rock-salt TiN [Fm-3m], -1.2% biaxial strain in the (111) plane
functional: MACE-MPA-0 (machine-learned potential)
strain energy: 3.986 meV atom⁻¹
half-trace of the in-plane stress tensor (compression negative): -5.660 GPa

Si5C3 [R3m, no. 160], uniaxial strain ∥ [0001]: -2%
functional: Tersoff (force field)
strain energy: 6.041 meV atom⁻¹
axial stress under uniaxial loading (tensile positive): -8.266 GPa